## Sc4Pt2CuZn (space group R-3m, #166)
r2SCAN results
ε1 at 633 nm: -3.2
dielectric loss factor ε″ at 633 nm wavelength: 5.8

## CsRbYb2P2 (space group P4mm)
r2SCAN+rVV10 results
mean Bader basin volume V_Bader of Cs: 40.7 Å3
mean Bader basin volume V_Bader of Rb: 31.5 Å3
mean Bader basin volume V_Bader of Yb: 19.1 Å3
mean Bader basin volume V_Bader of P: 42.4 Å3